First-principles data

We ran r2SCAN with HSE06 band edges on a S vacancy in Ag1 Al2 Cu1 S4 (I-42m) and found that its zero-phonon line (ZPL) for hole capture at q = -1 is 1.74 eV, its reorganization energy for hole capture by the q = -1 defect is 0.32 eV, its mean phonon energy E_ph for capture of a hole by the -1 charge state is 32 meV, its classical barrier for nonradiative hole capture in charge state -1 is 1.55 eV, its peak emission energy E_em for hole capture at charge -1 (if radiative) is 1.42 eV and its emission linewidth at 300 K for hole capture by the -1 charge state is 0.32 eV. We ran r2SCAN+rVV10 with HSE06 band edges on F on Se's site in MgZnSe2 (P3m1) (site 1b at 1/3 2/3 0.13) and found that its zero-phonon line (ZPL) for hole capture at q = -1 is 2.34 eV, its reorganization energy for hole capture by the q = -1 defect is 1.07 eV, its mean phonon energy E_ph for capture of a hole by the -1 charge state is 24 meV, its lower-bound estimate of the Huang–Rhys parameter S for hole trapping in charge state -1 is 44.3, its classical barrier for nonradiative hole capture in charge state -1 is 0.38 eV and its peak emission energy E_em for hole capture at charge -1 (if radiative) is 1.27 eV. When Ca2 Mn1 Rh3 (R-3m) is calculated with DFT-r2SCAN, the calculated band gap E_g is 0.00 eV. We ran DFT-r2SCAN on Sr₂BiCmO₆ (P2₁/c) and found that its electron effective mass is 0.52 m₀. When I8 K3 Rb3 Sn1 (R-3m) is calculated with r2SCAN+rVV10, the shortest Sn–I bond length is 3.21 angstrom, the shortest K–I bond length is 3.49 angstrom and the shortest Rb–I bond length is 3.61 angstrom. We ran DFT-HSE06 on C₁₈H₁₇FO₂S (P-1) and found that its calculated band gap E_g is 4.31 eV. We ran r2SCAN+rVV10 on Al1 Hg2 Na1 O4 (P-42₁c) and found that its magnetic moment is 0.00 μB per atom. When Au1 C2 Zr3 (P6₃/mmc) is calculated with DFT-r2SCAN, the mean imaginary part of the interband dielectric function from 800 to 2500 nm is 29. When Hf2NiPdCu2In2 (P-4m2) is calculated with DFT-r2SCAN, the electron occupation of the 3d subshell per copper atom is 9.7, the Cu 3d-band center vs. E_F (occupied states) is -3.47 eV, the electron occupation of the 5s subshell per indium atom is 1.1, the In 5s-band center vs. E_F (occupied states) is -6.75 eV, the electron occupation of the 5p subshell per indium atom is 2.7 and the In 5p-band center vs. E_F (occupied states) is -3.26 eV. We ran r2SCAN+SOC on Al1 Br1 Cl4 Pb1 (C2/m) and found that its spin-orbit-induced spin splitting in the valence band is 0.00 meV, its valence-band spin-splitting strength α_v is 0.00 eV Å, its conduction band spin-splitting energy is 0.00 meV and its coefficient α of the linear-in-k spin splitting in the conduction band is 0.00 eV Å. We ran DFT-HSE06 on scolecite (CaAl₂Si₃O₁₀·3H₂O) and found that its calculated band gap E_g is 6.93 eV. When Cr4 Se8 Sr1 (R-3m) (T/K = 600) is calculated with r2SCAN+rVV10 (remark: metallic, and in good metals electrons carry most of the heat; the lattice part leaves out scattering by electrons, so may be too high), the intragrain lattice thermal conductivity along a for a grain size of 100 nm is 1.4 W/(m·K), the κ_L ∥ b (within one 100 nm grain) is 1.4 W/(m·K) and the c-axis lattice thermal conductivity of a single 100 nm grain is 0.42 W/(m·K).